C4Sc3V (space group #71) by r2SCAN => average volume per atom 11.7 A^3/atom
Al20PrV2 (space group #227) by r2SCAN => modulus of rigidity 63.5 GPa, modulus of elasticity 157 GPa, Poisson's ratio (μ) 0.24, theoretical density 3.43 g cm⁻³, incompressibility K 99.1 GPa, elastic anisotropy index Aᵁ 0.03
Y6IrCu2 (space group Immm) by r2SCAN => average Bader charge of Y 1.17 e, average Bader charge of Ir -3.26 e, average Bader charge of Cu -1.71 e
Bi3O3(AsO4) (space group R3m), electrons by HSE06 + spin-orbit coupling => 300 K Seebeck coefficient when doped to 1e+18 carriers per cubic centimeter -611 μV/K, 300 K Seebeck coefficient when doped to 1e+19 carriers per cubic centimeter -414 μV/K, 300 K Seebeck coefficient when doped to 1e+20 carriers per cubic centimeter -224 μV/K, 300 K Seebeck coefficient when doped to 1e+21 carriers per cubic centimeter -66 μV/K